Simulation summary

crystal, space group, case, functional, remark, result
Al₇P₂As₃Sb₂, R3m, "(101̄0) biaxial strain, ε = -3%", r²SCAN, -, lowest optical phonon at the zone centre (negative if imaginary) 35.72 cm⁻¹
baddeleyite-type hafnia, -, N–Y defect pair (N_O–Y_Hf), r²SCAN, -, binding energy (positive if they attract) (N_O(+4) + Y_Hf(-1) → N_O–Y_Hf(+3)) 1.18 eV; binding energy (positive if they attract) (N_O(-1) + Y_Hf(-1) → N_O–Y_Hf(-2)) -0.40 eV
wurtzite magnesium telluride, -, -, r2SCAN+rVV10, -, hole mass (in the ab plane) 1.6 m_e; hole mass (along c) 1.2 m_e
Pt₇Ag₄, C2/m, -, "r2SCAN, intrinsic part, bands filled at 300 K", -, spin Hall conductivity in r2SCAN with the spin along its own flow 195 ħ/e S/cm; spin Hall conductivity in r2SCAN 1412 ħ/e S/cm
Cs₄TlCa₃Br₁₂, Im3̄m, -, r2SCAN+rVV10, -, energy of formation -1.98 eV per atom
cubic LuS(100) on a cubic SrTiO₃(100) substrate, -, -, r2SCAN+rVV10, this method failed a lab check: work of separation, work of separation 3.02 J/m²
ZrPd8, I4/mmm, -, r²SCAN, -, mean Bader basin volume (Zr) 12.0 Å³; mean Bader basin volume (Pd) 15.8 Å³
Cd2TeSe, P3m1, electrons, r2SCAN with spin–orbit coupling, "The undoped crystal's own electrons and holes change the coefficient by 10 μV/K or more up to 10¹⁸ per cm³ at 900 K, and the second set's often at heavier doping and lower temperature too. Those values hang on the gap, and on giving electrons and holes the same relaxation time. r2SCAN usually makes a gap too narrow. HSE06 gives these bands a gap of 0.78 eV", Seebeck coefficient at 900 K (doping 1e+18 per cm³) -236 μV/K; Seebeck coefficient at 900 K (doping 1e+19 per cm³) -174 μV/K; Seebeck coefficient at 900 K (doping 1e+20 per cm³) -65 μV/K